Calculated properties

orthorhombic La4PTe3 (Cmmm) by HSE12s => unit cell volume (16 atoms) 516.9 Å³
MgV8O20 (Pm) by r2SCAN+U+rVV10 => unit cell volume 350.6 Å³, number of atoms in the cell 29